{"compound": "Mn6P2Se3", "space_group": "R3m, No. 160", "method": "r2SCAN", "conventional cell volume (hexagonal axes, Z = 3) [Å³]": 601.9, "volume per atom [Å³]": 18.24}
{"compound": "LiCoAs", "space_group": "P-62m, No. 189", "method": "r2SCAN", "unit cell volume [Å³]": 119.1, "number of formula units Z": 3}
{"compound": "BaGa2Te4", "space_group": "C222, No. 21", "method": "r2SCAN+rVV10", "volume of the unit cell [Å³]": 500.8, "number of atoms in the cell": 14}
{"compound": "MnCo3Zn", "space_group": "Cmcm, No. 63", "method": "r2SCAN", "conventional cell volume [Å³]": 233.6, "number of formula units Z": 4}
{"compound": "ZrOS", "space_group": "F-43m", "method": "SCAN", "unit cell volume [Å³]": 189.5, "number of formula units Z": 4, "volume per atom [Å³]": 15.79}
{"compound": "Ag2PdF3Br", "space_group": "Amm2, No. 38", "method": "SevenNet-l3i5 (machine-learned potential)", "unit cell volume [Å³]": 263.4, "number of formula units Z": 2}
{"compound": "Ag2GeTe3", "space_group": "Imm2", "method": "r2SCAN+rVV10", "unit-cell volume (12 atoms) [Å³]": 369.5}
{"compound": "SrCd3Ga2", "space_group": "P6/mmm, No. 191", "method": "PBEsol", "volume of the unit cell [Å³]": 138.2, "number of atoms in the cell": 6}